We ran DFT-HSE06 on Y4SnGe2 (space group I-42d) and found that its computed band gap with SOC is 0.00 eV.
We ran DFT-r2SCAN on Au2Pd8As (space group P4/mmm, no. 123) and found that its computed band gap with SOC is 0.00 eV.
We ran DFT-r2SCAN on Ir3Sr4C5 (space group C2/m, no. 12) and found that its computed band gap with SOC is 0.00 eV.
When Ba6Ge2Bi (space group Immm, no. 71) is calculated with DFT-r2SCAN, the computed band gap with SOC is 0.00 eV.
We ran DFT-r2SCAN on InRu6Hf5 (space group Immm, no. 71) and found that its computed band gap with SOC is 0.00 eV.
We ran DFT-r2SCAN on GaZn2Pt3 (space group Cmmm, no. 65) and found that its computed band gap with SOC is 0.00 eV.
We ran DFT-HSE06 on HfZrSi2 (space group P21/m) and found that its computed band gap with SOC is 0.00 eV.
We ran DFT-r2SCAN on Mn3W2Si (space group P63/mmc, no. 194) and found that its computed band gap with SOC is 0.00 eV.
We ran DFT-HSE06 on Y6Ge2TeS3 (space group C2/m) and found that its computed band gap with SOC is 0.00 eV.
We ran DFT-r2SCAN on TaHfMg2N4 (space group P2/m, no. 10) and found that its computed band gap with SOC is 0.00 eV.
We ran r2SCAN's bands with HSE06's correction to the gap (with spin-orbit coupling) on AlZnSbTe (space group R3m, no. 160) (temperature: 900, carriers: electrons, doping: 19) and found that its computed band gap with SOC is 1.79 eV.
When Bi3La4Ba2N2 (space group I4/mmm, no. 139) is calculated with r2SCAN+rVV10, the computed band gap with SOC is 0.00 eV.
When BaSbF (space group P21/m, no. 11) is calculated with DFT-HSE06, the computed band gap with SOC is 0.00 eV.
When tsumoite (BiTe) is calculated with r2SCAN+rVV10, the computed band gap with SOC is 0.00 eV.
When Nb2RuIr (space group P4/mmm) is calculated with DFT-r2SCAN, the computed band gap with SOC is 0.00 eV.
We ran DFT-r2SCAN on Am4YN5 (space group I4/m, no. 87) and found that its computed band gap with SOC is 0.00 eV.